Computed values

tetragonal NiMo2Ti2 (#139)
functional: r2SCAN
remark: metallic, and in good metals electrons carry most of the heat
B/G: 2.21
longitudinal wave velocity: 6.34 km/s
speed of sound (transverse waves): 3.37 km/s
Debye-averaged speed of sound: 3.77 km/s
Debye temperature θD: 457 K
κL,min: 1.2 W/m-K

monoclinic Ta5ScC6 (#12)
functional: r2SCAN
remark: metallic, and in good metals electrons carry most of the heat
B/G: 1.36
longitudinal wave velocity: 7.00 km/s
speed of sound (transverse waves): 4.26 km/s
Debye-averaged speed of sound: 4.71 km/s
Debye temperature θD: 626 K
κL,min: 1.7 W/m-K

hexagonal Al12Pd7Ca2 (#174)
functional: r2SCAN
remark: metallic, and in good metals electrons carry most of the heat
B/G: 3.11
longitudinal wave velocity: 5.44 km/s
speed of sound (transverse waves): 2.58 km/s
Debye-averaged speed of sound: 2.90 km/s
Debye temperature θD: 337 K
κL,min: 0.90 W/m-K

Rh4GaSi3 (R3)
functional: r2SCAN
remark: metallic, and in good metals electrons carry most of the heat
B/G: 2.48
longitudinal wave velocity: 5.76 km/s
speed of sound (transverse waves): 2.95 km/s
Debye-averaged speed of sound: 3.31 km/s
Debye temperature θD: 416 K
κL,min: 1.2 W/m-K